First-principles data

triclinic BONH$_2$ (P-1, triclinic) | HSE06+D3 | computed least direct gap 6.33 eV | density 1.71 g/cm³ | energy above competing phases 67 meV/atom